At the r2SCAN level, Zr2Ni3Si (R-3m) shows an electronic density of states at the Fermi level N(E_F) of 0.86 per eV per atom.

According to r2SCAN, Os2MnAl (Fm-3m) has an electronic density of states at the Fermi level N(E_F) of 0.36 per eV per atom.

According to r2SCAN, Ca2AgGe2Si (Fmmm) has an electronic density of states at the Fermi level N(E_F) of 0.15 per eV per atom.

At the r2SCAN level, Zr2Ta4Zn3C3 (C2/c) shows an electronic density of states at the Fermi level N(E_F) of 0.44 per eV per atom.